First-principles data

crystal & space group & system & expt. & functional & remark & result \\
\hline
MgTiN2 & R-3m & - & - & mTASK & - & conduction-band effective mass 0.45 mₑ \\
Y2Zn2Ge3 & Cmcm & - & - & DFT-r2SCAN & - & avg. Im ε$_{inter}$ for λ from 800 to 2500 nm 40 \\
La$_{3}$Co & No. 63 & - & - & DFT-r2SCAN & - & maximum ρλ over the transport axes 23.5 ×10⁻¹⁶ Ω m²; spin polarization P of the electric current -1 % \\
CaNi$_{3}$Ge$_{2}$ & No. 194 & - & - & DFT-r2SCAN & - & L* 76; CIELAB a* (+ red, − green) 2; b* value 11; C* (CIELAB color) 11 \\
Li$_{2}$Ag$_{2}$Cl$_{5}$ & No. 46 & - & - & DFT-r2SCAN & - & principal EFG component V$_{zz}$ at the Li site 0.07 ×10²¹ V/m²; η$_{Q}$(Li) 0.82; magnitude of e²qQ/h at the Li site 0.067 MHz; highest-frequency Li NQR line 0.037 MHz \\
Ba$_{2}$NiO$_{4}$ & No. 139 & - & - & r2SCAN+U & - & normalized volume derivative of the magnetic moment, (V/M)(dM/dV) 1.51; B 93.6 GPa \\
37In$_{2}$O$_{3}$–32.9SnO$_{2}$–19.2ZnO–11SiO$_{2}$ glass (mol%) & - & - & - & r2SCAN+rVV10 & a learned potential made the glass & ion-clamped dielectric constant 4.16; static dielectric constant κ 14.8 \\
Rb$_{2}$MnBr$_{3}$Cl & No. 40 & - & - & r2SCAN+U+rVV10 & - & magnetic moment on the manganese atom 4.34 μ_B; magnetic moment on the chlorine atom 0.03 μ_B \\
Zn2ScSbO6 & R3 & - & - & DFT-r2SCAN & - & shear modulus μ 83.9 GPa; Young's modulus E 219 GPa; lateral contraction ratio ν 0.31; calculated density 5.89 g/cm^3; B 187 GPa; Ranganathan–Ostoja-Starzewski anisotropy index 0.09 \\
GaN & - & (V$_\text{Ga}$–F$_\text{N}$) defect complex & - & DFT-r2SCAN & - & binding energy ((F$_\text{N}$–V$_\text{Ga}$)$^{2+}$ formed from F$_\text{N}^{2+}$ + V$_\text{Ga}^{0}$, positive if bound) 1.64 eV; binding energy ((F$_\text{N}$–V$_\text{Ga}$)$^{+}$ formed from F$_\text{N}^{2+}$ + V$_\text{Ga}^{-}$, positive if bound) 2.76 eV; binding energy ((F$_\text{N}$–V$_\text{Ga}$)$^{0}$ formed from F$_\text{N}^{2+}$ + V$_\text{Ga}^{2-}$, positive if bound) 3.47 eV; binding energy ((F$_\text{N}$–V$_\text{Ga}$)$^{-}$ formed from F$_\text{N}^{2+}$ + V$_\text{Ga}^{3-}$, positive if bound) 4.16 eV \\
Na3Er2TmO6 & C2/m & - & - & DFT-r2SCAN & - & conduction-band effective mass 0.42 mₑ \\
AlGeO$_{3}$ (10-10) surface & No. 162 & 8.4 Å film & - & DFT-PBEsol & - & calculated smallest direct gap 2.958 eV \\
K2TbIO6 & Fm-3m & - & - & DFT-r2SCAN & - & highest-frequency O NQR line 2.67 MHz \\
Cu(100) deposited on HfO$_{2}$(010) [Pbca] & - & - & - & r2SCAN+rVV10 & - & shortest nearest-neighbor distance across the interface 1.92 Å; dipole-induced potential shift at the interface 0.110 eV \\
AcO$_{8}$Pa$_{3}$ & R$\bar{3}$m & - & - & DFT-HSE06 & - & calculated E$_{g}$ (one spin channel) 5.55 eV \\
ZrIr3B2 & P6/mmm & - & - & DFT-r2SCAN & - & minimum Ir–B interatomic distance 2.18 Å; shortest Zr–Zr bond length 3.04 Å \\
PdS$_{2}$O$_{5}$ & No. 63 & - & - & r2SCAN+rVV10 & - & ΔE$_{hull}$ 93 meV atom⁻¹; cohesive energy of the solid 4.08 eV per atom; calculated density 3.67 g/cm^3 \\
Ag$_{2}$MgGeO$_{4}$ & No. 7 & - & - & DFT-HSE06 & - & calculated energy band gap 2.16 eV \\
Mg$_{9}$Si$_{5}$ & No. 148 & - & - & r2SCAN + spin-orbit coupling & - & valence-band spin splitting 0.00 meV; linear-in-k valence-band spin-splitting parameter 0.00 eV Å; CB spin splitting 0.00 meV; coefficient α of the linear-in-k spin splitting in the conduction band 0.00 eV Å \\
Si$_{2}$N$_{2}$O(010)–W(110) interface & - & - & - & r2SCAN+rVV10 with HSE06 band edges & - & electron injection barrier 3.89 eV \\
CuPt-ordered Ga$_{2}$AsP & No. 160 & point defect V$_\text{As}$, in the growth that favours it most & - & r2SCAN with HSE06 band edges & further charges may be stable & formation energy with the Fermi level at midgap 2.51 eV \\
perovskite SrCeO$_{3}$ & - & at 300 K & - & DFT-r2SCAN & - & 3rd-order/2nd-order force ratio in percent for thermal displacements with classical statistics 16; 100 × τ$_{4ph}$⁻¹/τ$_{total}$⁻¹ for heat-carrying modes 17; coherence contribution to lattice thermal conductivity in percent 21 \\
PtAgSn$_{2}$ & No. 164 & - & - & DFT-r2SCAN & - & occupation n_5p per Sn atom 2.6; occupied Sn 5p band center relative to the Fermi level -3.24 eV \\
CoPd & Cmmm & - & - & DFT-r2SCAN & - & Bader volume averaged over Co sites 10.8 Å^3; Bader volume averaged over Pd sites 15.7 Å^3 \\
CsH & No. 194 & - & CsH (Fm-3m): band gap 4.4 eV (at zero pressure) & DFT (LDA) & - & calculated smallest direct gap 1.528 eV \\
Mo$_{6}$RhAg & No. 200 & - & - & BEEF-vdW & - & average DOS within approximately ±0.2 eV of the Fermi level 1.219 states/eV per atom \\
Ni$_{2}$ZnAl & No. 123 & - & - & DFT-r2SCAN & - & magnitude of e²qQ/h at the Zn site 0.871 MHz; highest-frequency Zn NQR line 0.261 MHz; principal EFG component V$_{zz}$ at the Al site 0.10 ×10²¹ V/m²; η$_{Q}$(Al) 0.00; magnitude of e²qQ/h at the Al site 0.364 MHz; highest-frequency Al NQR line 0.109 MHz \\
Sn in place of Si at the interface of NiSi(001) on Si(001) & - & 1.12×10¹⁴ per cm² & - & DFT-r2SCAN & the contact is strongly strained; an idealized interface; this method failed its lab check & total energy with the impurity replacing Si in the interior of Si minus that with it at the main interface site 0.68 eV; ΔE (substituting for Si in Si atomic layer 7, with respect to the main interfacial site) 0.62 eV; ΔE (substituting for Si in Si atomic layer 3, relative to the main interface site) 0.37 eV; energy change on moving the impurity from the main interface site to a substitutional site in the second atomic layer of Si 0.14 eV; ΔE vs. main interface site (Si site, atomic layer 1 of Si) 0.00 eV; solute energy relative to the main interface site (substituted for Si, second atomic layer on the NiSi side) 0.12 eV \\
ZrIrPtAu & No. 47 & - & - & DFT-r2SCAN & - & volume 16.5 Å³/atom \\
In2B2NSb3 & P3m1 & - & - & DFT-r2SCAN & - & calculated density 6.055 g/cm^3; average nearest-neighbor distance ⟨d$_{NN}$⟩ 2.217 Å; a-axis length 3.578 Å; length of lattice vector c 15.60 Å; B-site bond length averaged over the 4 nearest neighbours 2.236 Å \\
Rh2VSn & I4/mmm & - & - & DFT-r2SCAN & - & C$_{abs}$/V of a small sphere in water (400–700 nm) 11 μm²/μm³; C$_{abs}$/V of a small sphere in water (700–1350 nm) 4.5 μm²/μm³ \\
SrCaZnAs2 & Cmc21 & - & - & r2SCAN+rVV10 & - & B 48.6 GPa \\